Calculated properties

| Formula | Symmetry | Method | Result |
|---|---|---|---|
| Ti3CrRh2 | Cmmm | r²SCAN | main component Vzz of the EFG tensor at Cr -4.28 ×10²¹ V/m²; EFG asymmetry (Cr) 0.05; Cr NQCC (absolute value) 15.5 MHz; highest ν_NQR(Cr) 7.77 MHz; main component Vzz of the EFG tensor at Rh 4.38 ×10²¹ V/m²; EFG asymmetry (Rh) 0.07 |
| ZrGeSeS3 | Cmc2_1 | r²SCAN+rVV10 | main component Vzz of the EFG tensor at Zr -2.86 ×10²¹ V/m²; EFG asymmetry (Zr) 0.38; Zr NQCC (absolute value) 12.2 MHz; highest ν_NQR(Zr) 3.55 MHz; main component Vzz of the EFG tensor at Ge -13.8 ×10²¹ V/m²; EFG asymmetry (Ge) 0.05 |
| Ba6P2NF3 | C2/m | r²SCAN+rVV10 | main component Vzz of the EFG tensor at P 2.69 ×10²¹ V/m²; EFG asymmetry (P) 0.04; main component Vzz of the EFG tensor at N -0.46 ×10²¹ V/m²; EFG asymmetry (N) 0.04; N NQCC (absolute value) 0.226 MHz; highest ν_NQR(N) 0.172 MHz |
| Ca2LaGaO | P4/mmm | r²SCAN | main component Vzz of the EFG tensor at O -1.01 ×10²¹ V/m²; EFG asymmetry (O) 0.00; O NQCC (absolute value) 0.624 MHz; highest ν_NQR(O) 0.187 MHz |
| CuMn3Sn2S8 | R3m | r²SCAN | main component Vzz of the EFG tensor at Cu 1.44 ×10²¹ V/m²; EFG asymmetry (Cu) 0.07; Cu NQCC (absolute value) 7.68 MHz; highest ν_NQR(Cu) 3.84 MHz; main component Vzz of the EFG tensor at Mn 1.48 ×10²¹ V/m²; EFG asymmetry (Mn) 0.80 |
| Sc3CoIr2 | Cmmm | r²SCAN | main component Vzz of the EFG tensor at Co 0.26 ×10²¹ V/m²; EFG asymmetry (Co) 0.07; Co NQCC (absolute value) 2.59 MHz; highest ν_NQR(Co) 0.555 MHz |
| Mg14CuSn | P-6m2 | r²SCAN | main component Vzz of the EFG tensor at Cu -0.05 ×10²¹ V/m²; EFG asymmetry (Cu) 0.00; Cu NQCC (absolute value) 0.241 MHz; highest ν_NQR(Cu) 0.120 MHz; main component Vzz of the EFG tensor at Sn 2.98 ×10²¹ V/m²; EFG asymmetry (Sn) 0.00 |
| RbH2SBr | Pmma | r²SCAN+rVV10 | main component Vzz of the EFG tensor at Br -1.90 ×10²¹ V/m²; EFG asymmetry (Br) 0.27; Br NQCC (absolute value) 14.2 MHz; highest ν_NQR(Br) 7.17 MHz |
| CsMoH2Cl8 | P-1 | r²SCAN+U+rVV10 | main component Vzz of the EFG tensor at Cs -2.39 ×10²¹ V/m²; EFG asymmetry (Cs) 0.30; Cs NQCC (absolute value) 0.198 MHz; highest ν_NQR(Cs) 0.042 MHz; main component Vzz of the EFG tensor at Mo 12.3 ×10²¹ V/m²; EFG asymmetry (Mo) 0.60 |
| Co5CuAl6 | Cmmm | r²SCAN | main component Vzz of the EFG tensor at Cu -0.82 ×10²¹ V/m²; EFG asymmetry (Cu) 0.12; Cu NQCC (absolute value) 4.37 MHz; highest ν_NQR(Cu) 2.19 MHz |
| Bi4FeS7 | C2/m | r²SCAN | main component Vzz of the EFG tensor at Fe 10.5 ×10²¹ V/m²; EFG asymmetry (Fe) 0.02 |
| Mg3Pd3Al | R-3m | r²SCAN | main component Vzz of the EFG tensor at Mg 2.42 ×10²¹ V/m²; EFG asymmetry (Mg) 0.12; Mg NQCC (absolute value) 11.6 MHz; highest ν_NQR(Mg) 3.48 MHz; main component Vzz of the EFG tensor at Pd 8.46 ×10²¹ V/m²; EFG asymmetry (Pd) 0.16 |
| BaAg2ZrS4 | I222 | r²SCAN+rVV10 | main component Vzz of the EFG tensor at Ag -14.5 ×10²¹ V/m²; EFG asymmetry (Ag) 0.36; main component Vzz of the EFG tensor at Ba -3.66 ×10²¹ V/m²; EFG asymmetry (Ba) 0.83; Ba NQCC (absolute value) 20.9 MHz; highest ν_NQR(Ba) 11.6 MHz |
| K3Mn2O8 | C2/m | r²SCAN+U | main component Vzz of the EFG tensor at Mn 5.35 ×10²¹ V/m²; EFG asymmetry (Mn) 0.11; Mn NQCC (absolute value) 42.7 MHz; highest ν_NQR(Mn) 12.8 MHz |
| nadorite (PbSbO2Cl) | - | r²SCAN | main component Vzz of the EFG tensor at O 4.60 ×10²¹ V/m²; EFG asymmetry (O) 0.80; O NQCC (absolute value) 2.85 MHz; highest ν_NQR(O) 0.779 MHz; main component Vzz of the EFG tensor at Cl -0.66 ×10²¹ V/m²; EFG asymmetry (Cl) 0.72 |
| La2PdGe | Amm2 | r²SCAN | main component Vzz of the EFG tensor at Pd 13.3 ×10²¹ V/m²; EFG asymmetry (Pd) 0.12; Pd NQCC (absolute value) 212 MHz; highest ν_NQR(Pd) 63.4 MHz; main component Vzz of the EFG tensor at Ge -5.03 ×10²¹ V/m²; EFG asymmetry (Ge) 0.72 |